{"formula": "C₁₀H₁₀O₅Pb", "sg": "P1̄, triclinic", "xc": "r2SCAN+rVV10", "single-crystal elastic constant C24 [GPa]": -0.7, "single-crystal elastic constant C25 [GPa]": -1.0, "single-crystal elastic constant C26 [GPa]": -5.7, "single-crystal elastic constant C34 [GPa]": -4.2, "single-crystal elastic constant C35 [GPa]": -0.7, "single-crystal elastic constant C36 [GPa]": 1.2}
{"formula": "La(CN₂)Cl", "sg": "P2₁/m, monoclinic", "case": "V_La, in equilibrium with the phases into which the crystal would decompose", "xc": "r2SCAN with HSE06 band edges", "charge-state +1 formation energy (EF at the VB maximum) [eV]": 8.45, "charge-state 0 formation energy (EF at the VB maximum) [eV]": 9.71, "charge-state -1 formation energy (EF at the VB maximum) [eV]": 9.74, "charge-state -2 formation energy (EF at the VB maximum) [eV]": 10.69, "charge-state -3 formation energy (EF at the VB maximum) [eV]": 12.45}
{"formula": "Ca₄RhN", "sg": "C2/c, monoclinic", "xc": "r2SCAN meta-GGA", "position of the reflectivity dip [nm]": 390, "reflectance at the dip minimum [%]": 30}
{"formula": "Pm₂Ni₃OsGe₄", "sg": "P4̄m2, tetragonal", "xc": "r2SCAN meta-GGA", "DOS at the Fermi level (SOC included) [per eV per atom]": 0.36}